DFT results

Nb(110) [Im-3m]/CdZnTe2(100) [P-4m2] [zincblende (110)]
functional: r2SCAN+rVV10
remark: this method failed a lab check: work of separation
ideal work of separation: 1.90 J m-2

C8H12Br4CuN6 (P21/c)
functional: r2SCAN+rVV10
EFG V_zz (Cu): -12.5 ×10²¹ V/m²
asymmetry parameter η of the Cu EFG tensor: 0.00
modulus of the copper nuclear quadrupole coupling e²Qq/h: 66.3 MHz
highest nuclear quadrupole resonance frequency of copper: 33.2 MHz

GaMgZn2Sr (I4mm, no. 107)
functional: HSEsol
computed band gap E_g: 0.00 eV

I41/amd TaBO4(110) on R-3c Al2O3(01-12)
functional: r2SCAN+rVV10 with HSE06 band edges
valence band offset ΔE_v (positive if lower in Al2O3): 0.246 eV
conduction band offset ΔE_c (positive if lower in Al2O3): -2.66 eV

Amm2 KNbO3(010) on Fm-3m HfO2(110)
functional: r2SCAN+rVV10
ideal work of separation: 1.75 J m-2
d_min (film–substrate): 1.92 Å
interface dipole potential: 0.29 eV

ordered Y2Mg0.5Zn0.5Al (R-3m, no. 166)
functional: r2SCAN
E_form: -0.39 eV atom⁻¹

CdTi2N (Cmcm, no. 63)
functional: PBEsol
lowest optical phonon frequency at Γ (imaginary shown as negative): 46.93 cm-1

ordered Sr0.5Ca0.5GaN (P4mm, no. 99)
functional: r2SCAN
shear modulus: 41.9 GPa
Young's modulus: 105 GPa
ν: 0.26
D_calc: 4.72 g/cc
bulk modulus −V(∂P/∂V): 70.9 GPa
universal anisotropy index A^U: 0.54

K3AuC4N4 (R3c)
functional: r2SCAN
length of lattice vector a: 9.902 Å
cell parameter along the c axis: 17.05 Å
D_calc: 2.879 g/cc
mean nearest-neighbor separation: 1.650 Å

IrCoMn2Ti2Ge2 (P-4m2, no. 115)
functional: r2SCAN
computed band gap E_g: 0.00 eV

GaRh5B2 (Immm, no. 71)
functional: r2SCAN
bulk modulus −V(∂P/∂V): 233 GPa

Pu2NpCa3N6 (C2/m, no. 12)
functional: r2SCAN
Np-projected spin moment magnitude from a calculation with spin-orbit coupling: 2.03 μB
Pu-projected spin moment magnitude from a calculation with spin-orbit coupling: 3.78 μB
N-projected spin moment magnitude from a calculation with spin-orbit coupling: 0.16 μB
total spin magnetization with SOC: 10.56 μB per formula unit